DFT results

Ni3Cu (space group Pm-3m), at 300 K / r²SCAN / median mean free path of heat carriers 14 nm / median phonon group velocity (heat-carrying modes) 2.8 km s⁻¹ / median relaxation time of heat-carrying phonons 5.0 ps
CuAuAl2O4 (space group P-6m2), at 600 K / r²SCAN / median mean free path of heat carriers 14 nm / median phonon group velocity (heat-carrying modes) 4.1 km s⁻¹ / median relaxation time of heat-carrying phonons 2.7 ps
ordered Mg0.5Zn0.5S (space group Pna2_1), at a temperature of 300 K / r²SCAN / median mean free path of heat carriers 170 nm / median phonon group velocity (heat-carrying modes) 2.7 km s⁻¹ / median relaxation time of heat-carrying phonons 56 ps
Pr2O3 (space group Ia-3), at 300 K / r²SCAN / median mean free path of heat carriers 140 nm / median phonon group velocity (heat-carrying modes) 2.7 km s⁻¹ / median relaxation time of heat-carrying phonons 46 ps